Simulation summary

- ordered AlAs0.5Sb0.5 [No. 115]: DFT-PBEsol calculated direct gap Eg,dir 0.640 eV
- antifluorite lithium selenide [No. 225]: HSE06@PBE calculated direct gap Eg,dir 4.418 eV